* RbCu2TaTe4 (Ama2, #40): r²SCAN+rVV10 magnetic moment per formula unit 0.00 μB
* MnCoNi10 (C2/m): DFT-HSE06 (remark: another spin order may be lower) magnetic moment 13.14 μB/formula unit
* HfRhZn (Cmcm, #63): DFT-r2SCAN net magnetic moment 0.00 μB/formula unit
* Th2N2Te (I4/mmm, #139): r²SCAN+rVV10 magnetic moment per formula unit 0.00 μB
* AgBiSBr2 (Cmcm, #63): optB86b-vdW net magnetic moment 0.00 μB/formula unit
* MnIn17Ga18As35Te (Pm, #6): r²SCAN+rVV10 net moment 0.00 μB per formula unit
* La3Au2N (Cmcm): DFT-PBEsol net moment 0.00 μB/formula unit
* LuIrCu (Imma, #74): DFT-r2SCAN total spin moment 0.00 μB/formula unit
* Sr2La2CuW2O12 (R-3m, #166): DFT-PBEsol (remark: another spin order may be lower) total spin moment 1.00 μB per formula unit
* InTa7O19 (P-6c2, #188): DFT-r2SCAN net moment per formula unit 0.00 μB
* La2CoHfO6 (P4/mmm, #123): DFT-PBEsol (remark: doubtful) magnetic moment per formula unit 0.46 μB
* Rb2HgP (R-3m, #166): DFT-r2SCAN total magnetic moment 0.00 μB/formula unit